Simulation summary

AlInAs2(001) [zincblende (100)]/CuBr(100) heterojunction, lattice match 2 | r2SCAN+rVV10 with dielectric-dependent hybrid r2SCAN band edges (remark: not checked against measurements) | VBM of the film relative to the substrate: 0.28 eV | CBM of the film relative to the substrate: -0.81 eV
trigonal La2O3(01-11)/Ag2BaSnSe4(001) heterojunction | r2SCAN+rVV10 with HSE06 band edges | VBM of the film relative to the substrate: -2.40 eV | CBM of the film relative to the substrate: 2.00 eV
Ag2BaS2(0001)/rhombohedral Ga2O3(0001) heterojunction | r2SCAN+rVV10 with HSE06 band edges | VBM of the film relative to the substrate: 1.03 eV | CBM of the film relative to the substrate: -1.62 eV
Ca4As2O(001)/trigonal SiO2(10-11) heterojunction, lattice match 2 | r2SCAN+rVV10 with HSE06 band edges | VBM of the film relative to the substrate: 5.24 eV | CBM of the film relative to the substrate: -0.760 eV
ZnCN2(110)/AlInAs2(100) [zincblende (110)] heterojunction | r2SCAN+rVV10 with HSE06 band edges | VBM of the film relative to the substrate: -1.85 eV | CBM of the film relative to the substrate: 1.67 eV
CuAlSe2(101)/cubic CdSe(110) heterojunction | r2SCAN+rVV10 with HSE06 band edges | VBM of the film relative to the substrate: 0.405 eV | CBM of the film relative to the substrate: 1.32 eV
Pnma BiF3(100) on Fm-3m GeTe(111) | r2SCAN+rVV10 with HSE06 band edges | VBM of the film relative to the substrate: -4.53 eV
LaOCl(001)/Ca3WO6(001) heterojunction | r2SCAN+rVV10 with HSE06 band edges | VBM of the film relative to the substrate: -0.574 eV | CBM of the film relative to the substrate: 0.409 eV
BeTe(110)/Ge(110) heterojunction, lattice match 2 | r2SCAN+rVV10 with HSE06 band edges | VBM of the film relative to the substrate: -1.05 eV | CBM of the film relative to the substrate: 0.664 eV
AlAs(110)/CrN(100) heterojunction | r2SCAN+rVV10 with HSE06 band edges | VBM of the film relative to the substrate: 0.19 eV | CBM of the film relative to the substrate: 0.56 eV
CuBSe2(101)/AlInN2(100) [wurtzite (11-20)] heterojunction | r2SCAN+rVV10 with HSE06 band edges | VBM of the film relative to the substrate: 0.717 eV | CBM of the film relative to the substrate: 0.547 eV
zinc-blende BN(110)/SiC(110) (F-43m) heterojunction | r2SCAN+rVV10 with HSE06 band edges | VBM of the film relative to the substrate: -1.09 eV | CBM of the film relative to the substrate: 2.48 eV